[r2SCAN+U] VAlSc2O6 (R3, No. 146): √⟨u²⟩ per Cartesian component for Sc at 0 K = 0.041 Å, √⟨u²⟩ per Cartesian component for Al at 0 K = 0.044 Å, √⟨u²⟩ per Cartesian component for V at 0 K = 0.037 Å, √⟨u²⟩ per Cartesian component for O at 0 K = 0.053 Å
[r2SCAN+SOC] Hf7CeO16 (P1, No. 1), conduction electrons (remark: The undoped crystal's own electrons and holes change the coefficient by 10 μV/K or more up to 10¹⁸ per cm³ at 900 K, and the second set's often at heavier doping and lower temperature too. Those values hang on the gap, and on giving electrons and holes the same relaxation time. r2SCAN usually makes a gap too narrow. HSE06 gives these bands a gap of 3.56 eV; The electrons are so heavy that they may hop rather than move in bands, which the calculation assumes): thermopower at 900 K for a doping level of 1e+18 cm⁻³ = -846 uV/K, thermopower at 900 K for a doping level of 1e+19 cm⁻³ = -655 uV/K, thermopower at 900 K for a doping level of 1e+20 cm⁻³ = -457 uV/K, thermopower at 900 K for a doping level of 1e+21 cm⁻³ = -260 uV/K
[r2SCAN meta-GGA] SnCr2K2S6 (C2/m, No. 12): magnetic moment per atom = 0.00 Bohr magnetons per atom
[CAM-B3LYP] ScAg2BO4 (I-4, No. 82), [100], [001] shear strain component = +3.6%: calculated minimum direct band gap = 6.119 eV
[revM06] HgMgTe2 (R3m, No. 160), with the lattice vectors of MgCdTe2: calculated minimum direct band gap = 2.525 eV
[r2SCAN meta-GGA] LiNi2Si (Fm-3m), (210) surface, no spin: workfunction = 3.80 eV
[r2SCAN+rVV10] CsBaP (P4/nmm): shear modulus of elasticity = 6 GPa, Young's modulus of elasticity = 17 GPa
[r2SCAN meta-GGA] La12Co6Zn (Im-3): Zn 3d electron count per atom (filled states) = 10, occupied Zn 3d band center relative to the Fermi level = -6.90 eV
[r2SCAN meta-GGA] Ag2NaTe2 (P-3m1, No. 164): calculated energy gap = 0.00 eV
[r2SCAN+U] RhCrZnO4 (Imma, No. 74), calculated at 300 K: median free path ℓ of the phonons that carry heat = 260 nm, median speed of heat-carrying phonons = 3.4 km s⁻¹, κ-weighted median phonon relaxation time = 61 ps
[r2SCAN+rVV10] PtBa2Se (R-3m, No. 166), calculated at 600 K: κ_L along a = 1.4 W m-1 K-1, lattice thermal conductivity along [010] = 1.4 W m-1 K-1, lattice thermal conductivity κ_l in the c direction = 1.4 W m-1 K-1
[r2SCAN meta-GGA] Sn2RhZr6 (P-62m, No. 189): formation energy = -0.58 eV/atom
[r2SCAN meta-GGA] RhFeMnSi (F-43m, No. 216): formation energy = -0.42 eV/atom
[r2SCAN meta-GGA] Ca4SiP (P4/mmm, No. 123): principal EFG component V_zz at the P site = -0.34 ×10²¹ V/m², P-site field-gradient asymmetry parameter = 0.00
[r2SCAN+rVV10] Rh(110) [Fm-3m]/SiGe(110) [F-43m] junction (remark: this method failed a lab check: work of separation): work of interfacial separation = 4.37 J/m^2
[r2SCAN meta-GGA] Ag3Bi3InS8 (R-3m): bulk modulus = 64 GPa
[r2SCAN+rVV10] C18H15AgN4O4 (P-1, No. 2): m_e* = 11.00 m_e
[r2SCAN+rVV10] Ca3In3S3ICl2 (Cm): ρ = 3.584 g/cc, average distance from each atom to its closest neighbor = 2.822 Å, cell length a = 6.967 Å, length of lattice vector b = 12.06 Å, unit-cell edge length c = 8.692 Å, interaxial angle β in the conventional cell = 105.7 deg
[r2SCAN+rVV10] MoSn7Ag16Se16S8 (Pm, No. 6): ρ = 5.59 g/cc, decomposition energy (negative if stable) = 82 meV atom⁻¹, energy of cohesion = 3.35 eV/atom
[DFT-LDA] MoCrP8 (C2, No. 5) (remark: doubtful: it includes the strain energy of another functional's geometry): formation energy = -0.38 eV/atom
[HSE06 hybrid DFT] RuTiYO6 (P312, No. 149): calculated minimum direct energy gap = 2.71 eV, calculated E_g (with SOC) = 2.67 eV
[r2SCAN+SOC] Ir2S3 (Pbcn, No. 60), conduction electrons (remark: The undoped crystal's own electrons and holes change the coefficient by 10 μV/K or more up to 10¹⁹ per cm³ at 900 K, and the second set's often at heavier doping and lower temperature too. Those values hang on the gap, and on giving electrons and holes the same relaxation time. r2SCAN usually makes a gap too narrow): maximum power factor per unit relaxation time (PF/τ) at room temperature = 27 ×10¹⁰ W/(m K² s), maximum power factor per unit relaxation time (PF/τ) at 600 K = 47 ×10¹⁰ W/(m K² s), maximum power factor per unit relaxation time (PF/τ) at 900 K = 55 ×10¹⁰ W/(m K² s)
[r2SCAN meta-GGA] Ta2Pr2O7Cl2 (C2/m, No. 12), (40-1) slab, top layer Cl, then O, from the bulk band edges (remark: 4f levels left out): surface EA = 3.71 eV
[r2SCAN meta-GGA] AgPd2Mo (P4/mmm, No. 123): shear modulus of elasticity = 66.6 GPa, Young's modulus of elasticity = 177 GPa, transverse contraction ratio = 0.33, ρ = 11.2 g/cc, B = 176 GPa, A_U = 1.1
[SCAN+rVV10] PtSn2S4Se2, neutral tin vacancy (VSn) (next to 3 S and 3 Se) in a sheet, 27-atom host supercell, chemical potentials taken from the elemental phases (remark: doubtful: it includes the strain energy of another functional's geometry): defect formation energy = 3.21 eV
[r2SCAN+rVV10] KLiN2H4 (Pnma, No. 62): second-order elastic constant C44 = 11.7 GPa, second-order elastic constant C55 = 17.5 GPa, second-order elastic constant C66 = 10.1 GPa
[GGA-PBEsol] InAsS3Se (P1, No. 1): m_e* = 0.80 m_e
[HSE06 hybrid DFT] Ga4AsP3 (P-43m, No. 215), oxygen on the arsenic site (OAs) (remark: further charges may be stable): (+/−) defect level above the top of the valence band = 1.38 eV, (+/−) defect level below the bottom of the conduction band = 0.56 eV
[r2SCAN meta-GGA] La2Zn6Ge3 (P-62m): La 5d electron count per atom (filled states) = 2.6, occupied La 5d band center relative to the Fermi level = -2.92 eV, La 4f electron count per atom (filled states) = 0.2, occupied La 4f band center relative to the Fermi level = -2.02 eV, Zn 3d electron count per atom (filled states) = 10, occupied Zn 3d band center relative to the Fermi level = -8.02 eV
[r2SCAN meta-GGA] PtSc2 (Pnma, No. 62), (101) slab: surface energy σ = 1.48 J/m^2
[r2SCAN meta-GGA] Hf3CTe (Cmcm): unscreened Drude ħω_p = 2.63 eV, lowest principal unscreened plasma frequency = 2.09 eV, lowest plasmon energy ħω_pl = 18.95 eV, solar-weighted absorptance of an optically thick sample = 46 %, visible light transmission (VLT) through a 10 nm film = 29 %, bandwidth of hyperbolic dispersion = 0.00 eV
[r2SCAN+rVV10] Au2Sr3Sb2 (C2/m, No. 12): unscreened Drude ħω_p = 3.13 eV, lowest principal unscreened plasma frequency = 1.50 eV, lowest plasmon energy ħω_pl = 12.04 eV, solar-weighted absorptance of an optically thick sample = 58 %, visible light transmission (VLT) through a 10 nm film = 41 %, bandwidth of hyperbolic dispersion = 0.57 eV